compound & symmetry & case & functional & result \\
\hline
Mg3Pd13 & #38 & - & DFT (r2SCAN) & energy above hull 15 meV/atom; cohesive energy 4.01 eV/atom; states at Fermi level 0.87 per eV per atom; unenhanced Sommerfeld coefficient 32.8 mJ/(mol K²); density 10 g/cm³ \\
ordered Hf0.5Zr0.5Pd2Ga & #187 & - & DFT (r2SCAN) & energy above hull 29 meV/atom; cohesive energy 5.04 eV/atom; states at Fermi level 0.58 per eV per atom; unenhanced Sommerfeld coefficient 5.52 mJ/(mol K²); density 10.23 g/cm³; formation energy with spin-orbit coupling -0.773 eV/atom \\
Al4Fe3Mn2 & #12 & double counting: fixed, bands: r2scan, kelvin: 600 & r²SCAN+DMFT at 600 K with a fixed double counting & magnetic ions' share of the states at the poorer edge of the gap by DMFT, taken as 0 if there is no gap or a wide band sets it 0.00 %; electronic heat capacity coefficient by DMFT 46.53 mJ/(mol K²) \\
Bi4C3Sc & #143 & - & PET-MAD, harmonic, on a structure that the potential relaxed and DFT didn't & ratio of the lowest phonon gap's upper edge to its lower (1 if there is no gap) by a learned potential 1; zero-point energy by a learned potential 72.3 meV per atom; vibrational entropy at 298 K by a learned potential 278.4 J/(mol K) \\
ruthenium monosilicide (RuSi) & #63 & constrained to the PtSi lattice & PBEsol+DMFT & electronic heat capacity coefficient γ 5.582 mJ/(mol K²) \\
Ca2MgFeO6 & C2/m & - & r²SCAN+U & energy above hull 109 meV/atom; states at Fermi level 0.41 per eV per atom; unenhanced Sommerfeld coefficient 9.5 mJ/(mol K²); density 3.92 g/cm³ \\
Ba2PtSe & #166 & - & r²SCAN+rVV10 & isochoric heat capacity (50 K) 63.2 J/(mol K); isochoric heat capacity (100 K) 87.6 J/(mol K); isochoric heat capacity (200 K) 96.4 J/(mol K); isochoric heat capacity (298 K) 98.4 J/(mol K); isochoric heat capacity (600 K) 99.2 J/(mol K); isochoric heat capacity (1000 K) 99.6 J/(mol K) \\
BaNi3Sn2 & #194 & - & DFT (r2SCAN) & energy above hull 77 meV/atom; cohesive energy 4.05 eV/atom; states at Fermi level 0.62 per eV per atom; unenhanced Sommerfeld coefficient 8.70 mJ/(mol K²); density 7.34 g/cm³; formation energy with spin-orbit coupling -0.295 eV/atom \\
Cu5Mo & #10 & - & PBEsol+DMFT & electronic heat capacity coefficient γ 9.300 mJ/(mol K²) \\
AuY2Zn3 & #69 & - & DFT (r2SCAN) & energy above hull 13 meV/atom; cohesive energy 3.27 eV/atom; states at Fermi level 0.59 per eV per atom; unenhanced Sommerfeld coefficient 8.34 mJ/(mol K²); density 7.81 g/cm³; formation energy with spin-orbit coupling -0.603 eV/atom \\
Co4GaGe3Sc2 & #115 & - & DFT (r2SCAN) & energy above hull 112 meV/atom; cohesive energy 4.52 eV/atom; states at Fermi level 0.80 per eV per atom; unenhanced Sommerfeld coefficient 19.0 mJ/(mol K²); density 7.00 g/cm³ \\
antimony(V) fluoride (SbF5) & #15 & - & r²SCAN+rVV10 & vibrational entropy (50 K) 18.0 J/(mol K); vibrational entropy (100 K) 49.8 J/(mol K); vibrational entropy (200 K) 106.8 J/(mol K); vibrational entropy (298 K) 150.6 J/(mol K); vibrational entropy (600 K) 242.4 J/(mol K); vibrational entropy (1000 K) 316.2 J/(mol K) \\
CaMg5Sn2 & Immm & - & DFT (r2SCAN) & energy above hull 84 meV/atom; cohesive energy 2.40 eV/atom; states at Fermi level 0.33 per eV per atom; unenhanced Sommerfeld coefficient 6.32 mJ/(mol K²); density 3.23 g/cm³; formation energy with spin-orbit coupling -0.258 eV/atom \\
CoNiAl2 & P4/mmm & - & PBEsol+DMFT & electronic heat capacity coefficient γ 10.764 mJ/(mol K²) \\
Hf3Mn4Ta (110) surface & #123 & 4.4 Å thick film & PBEsol+DMFT & electronic heat capacity coefficient γ 123.60 mJ/(mol K²) \\
Cl3La4NS3 & #186 & - & DFT (r2SCAN) & isochoric heat capacity (50 K) 87 J/(mol K); isochoric heat capacity (100 K) 172 J/(mol K); isochoric heat capacity (200 K) 234 J/(mol K); isochoric heat capacity (298 K) 254 J/(mol K); isochoric heat capacity (600 K) 268 J/(mol K); isochoric heat capacity (1000 K) 273 J/(mol K) \\